First-principles data

Compound & Symmetry & Case & Method & Remark & Result & experiment \\
\hline
WNi$_{3}$ intermetallic & P6$_{3}$/mmc & - & PBEsol+DMFT & - & Sommerfeld parameter γ 10.116 mJ/(mol K²) & - \\
SbP & C2/m & - & r2SCAN+rVV10 & - & E above hull 82 meV/atom; cohesion energy 3.09 eV per atom; density of states at the Fermi level 0.22 per eV per atom; unrenormalised electronic heat capacity coefficient 1.06 mJ/(mol K²); crystallographic density D$_{x}$ 4.70 g/cm³; SOC-corrected formation energy 0.083 eV per atom & - \\
Fe2CoNi2Ir7 & Cmm2 & 2 + 2 superlattice & PBEsol+DMFT & - & Sommerfeld parameter γ 69.65 mJ/(mol K²) & - \\
CaCuBi intermetallic & F-43m & - & r2SCAN+rVV10 & - & E above hull 64 meV/atom; cohesion energy 3.53 eV per atom; density of states at the Fermi level 0.03 per eV per atom; unrenormalised electronic heat capacity coefficient 0.18 mJ/(mol K²); crystallographic density D$_{x}$ 7.21 g/cm³; SOC-corrected formation energy -0.533 eV per atom & - \\
a-Hf–La–Al–Ba–O (14 at.% Hf, 11.7 at.% La, 9.4 at.% Al, 2.6 at.% Ba and 62.3 at.% O) & - & - & r2SCAN+rVV10 & a learned potential made the glass & phonon entropy at room temperature 2.59 k_B per atom; ZPVE 65.6 meV/atom & - \\
Zr2TiNbO & P4/mmm & - & r2SCAN & - & E above hull 79 meV/atom; cohesion energy 6.22 eV per atom; density of states at the Fermi level 0.75 per eV per atom; unrenormalised electronic heat capacity coefficient 8.80 mJ/(mol K²); crystallographic density D$_{x}$ 6.71 g/cm³ & - \\
magnesium mercury sulfide (Mg$_{2}$HgS$_{3}$) & Fdd2 & - & a learned potential, harmonic, on a structure that the potential relaxed and DFT didn't & - & MLIP ratio of the top to the bottom of the first phonon gap (1 if gapless) 1.07; zero-point energy from a machine-learned potential 41.3 meV/atom; vibrational contribution to the entropy at T = 298 K (ML potential) 183.0 J/(mol K) & - \\
strontium zirconium nitride (SrZrN$_{2}$) & R-3m & - & PBEsol & - & lowest zone-center optical phonon frequency (negative if imaginary) 101.6 cm^-1; average linear CTE at room temperature 10.25 ppm/K; basal-plane linear expansion coefficient α$_{⊥}$ at room temperature 10.98 ppm/K; c-axis coefficient of thermal expansion (CTE) at room temperature 8.776 ppm/K; overall Grueneisen parameter (T = 300 K) 2.084; C$_{p}$ at room temperature 84.20 J/(mol K) & - \\
Ba$_{2}$Au$_{3}$Ga intermetallic & Fmmm & - & r2SCAN & - & E above hull 44 meV/atom; cohesion energy 3.60 eV per atom; density of states at the Fermi level 0.66 per eV per atom; unrenormalised electronic heat capacity coefficient 9.30 mJ/(mol K²); crystallographic density D$_{x}$ 9.12 g/cm³; SOC-corrected formation energy -0.734 eV per atom & - \\
Y$_{4}$P$_{3}$Te & P6$_{3}$/mmc & - & r2SCAN & - & E above hull 0.0 meV/atom; cohesion energy 5.48 eV per atom; density of states at the Fermi level 0.19 per eV per atom; unrenormalised electronic heat capacity coefficient 3.52 mJ/(mol K²); crystallographic density D$_{x}$ 4.90 g/cm³; SOC-corrected formation energy -1.860 eV per atom & - \\
nickel gallium fluoride (NiGaF$_{6}$) & R-3 & - & r2SCAN+U & - & isochoric heat capacity C$_{V}$ at T = 50 K 20.8 J/(mol K); isochoric heat capacity C$_{V}$ at T = 100 K 69.6 J/(mol K); isochoric heat capacity C$_{V}$ at T = 200 K 133.6 J/(mol K); isochoric heat capacity C$_{V}$ at T = 298 K 163.2 J/(mol K); isochoric heat capacity C$_{V}$ at T = 600 K 188.8 J/(mol K); isochoric heat capacity C$_{V}$ at T = 1000 K 195.2 J/(mol K) & - \\
InAl2N3 & Cmc21 & - & first-order quasi-harmonic phonons in HSE06 (with r2SCAN's k-mesh correction) & - & B$_{Reuss}$ at room temperature from HSE06 183.4 GPa; average linear CTE (300–1000 K, HSE06) 5.0 ppm/K; orientationally averaged CLTE at room temperature calculated with HSE06 3.3 ppm/K; HSE06 Grüneisen parameter γ at room temperature 0.80; constant-pressure heat capacity C$_{p}$ at room temperature (HSE06) 99.0 J/(mol K); (∂P/∂T)_V at room temperature (HSE06) 1.85 MPa/K & - \\
La$_{3}$Mg$_{2}$Zn intermetallic & P4/mmm & - & r2SCAN & - & E above hull 3 meV/atom; cohesion energy 2.97 eV per atom; density of states at the Fermi level 0.97 per eV per atom; unrenormalised electronic heat capacity coefficient 13.74 mJ/(mol K²); crystallographic density D$_{x}$ 4.94 g/cm³ & - \\
molybdenum boride (MoB) & I4$_{1}$/amd & - & PBEsol+DMFT at 600 K with a fixed double counting, paramagnetic & - & DMFT bandgap E$_{g}$ in the PM phase 0.0 eV; correlation-induced mass enhancement calculated with DMFT 1.08; linear specific-heat coefficient γ (DMFT, per f.u.) 1.6 mJ/(mol K²); largest instantaneous local magnetic moment along one axis from DMFT 1.72 μ_B; largest long-lived local moment along one axis in paramagnetic DMFT 0.02 μ_B & band gap 0 eV (α, metallic, no gap); MoB (phase not stated): Sommerfeld coefficient 2.32 mJ/(mol K²) \\
TaCo$_{4}$Cu intermetallic & F-43m & +3% biaxial strain in the (001) plane & PBEsol+DMFT & - & Sommerfeld parameter γ 39.576 mJ/(mol K²) & - \\
La4N3S & R-3m & - & r2SCAN & - & E above hull 0.0 meV/atom; cohesion energy 5.91 eV per atom; density of states at the Fermi level 0.19 per eV per atom; unrenormalised electronic heat capacity coefficient 3.52 mJ/(mol K²); crystallographic density D$_{x}$ 6.46 g/cm³ & - \\
Na2Se2O7 & P-1 & - & r2SCAN & - & isochoric heat capacity C$_{V}$ at T = 50 K 51 J/(mol K); isochoric heat capacity C$_{V}$ at T = 100 K 109 J/(mol K); isochoric heat capacity C$_{V}$ at T = 200 K 173 J/(mol K); isochoric heat capacity C$_{V}$ at T = 298 K 207 J/(mol K); isochoric heat capacity C$_{V}$ at T = 600 K 250 J/(mol K); isochoric heat capacity C$_{V}$ at T = 1000 K 264 J/(mol K) & - \\
manganese cobalt germanide (Mn$_{2}$CoGe) & Imm2 & - & r2SCAN & - & E above hull 76 meV/atom; cohesion energy 3.90 eV per atom; density of states at the Fermi level 0.56 per eV per atom; unrenormalised electronic heat capacity coefficient 5.28 mJ/(mol K²); crystallographic density D$_{x}$ 7.65 g/cm³ & - \\
Pt2FeAl & Pmmn & - & r2SCAN & - & E above hull 41 meV/atom; cohesion energy 5.59 eV per atom; density of states at the Fermi level 0.40 per eV per atom; unrenormalised electronic heat capacity coefficient 3.72 mJ/(mol K²); crystallographic density D$_{x}$ 13.8 g/cm³; SOC-corrected formation energy -0.661 eV per atom & - \\
LaIrAl$_{4}$ intermetallic & Pmma & - & r2SCAN & - & E above hull 44 meV/atom; cohesion energy 4.99 eV per atom; density of states at the Fermi level 0.16 per eV per atom; unrenormalised electronic heat capacity coefficient 2.28 mJ/(mol K²); crystallographic density D$_{x}$ 6.32 g/cm³; SOC-corrected formation energy -0.748 eV per atom & - \\
MgTiIrGa & F-43m & - & PET-OMAD-S (machine-learned potential) & - & lowest zone-center optical phonon frequency (negative if imaginary) 147.1 cm^-1; average linear CTE at room temperature 11.00 ppm/K; overall Grueneisen parameter (T = 300 K) 1.942; C$_{p}$ at room temperature 93.08 J/(mol K); 298.15 K entropy 122.76 J/(mol K) & - \\
HfNbCu intermetallic & P4/nmm & - & r2SCAN & - & E above hull 21 meV/atom; cohesion energy 5.66 eV per atom; density of states at the Fermi level 0.77 per eV per atom; unrenormalised electronic heat capacity coefficient 5.46 mJ/(mol K²); crystallographic density D$_{x}$ 10.82 g/cm³; SOC-corrected formation energy -0.100 eV per atom & - \\
Ba$_{2}$MgAg$_{6}$Ga intermetallic & R-3m & - & r2SCAN & - & E above hull 88 meV/atom; cohesion energy 2.77 eV per atom; density of states at the Fermi level 0.48 per eV per atom; unrenormalised electronic heat capacity coefficient 11.4 mJ/(mol K²); crystallographic density D$_{x}$ 6.51 g/cm³ & - \\
Mg8Ir2Sn & Immm & - & r2SCAN & - & E above hull 48 meV/atom; cohesion energy 3.11 eV per atom; density of states at the Fermi level 0.31 per eV per atom; unrenormalised electronic heat capacity coefficient 8.1 mJ/(mol K²); crystallographic density D$_{x}$ 5.53 g/cm³; SOC-corrected formation energy -0.266 eV per atom & - \\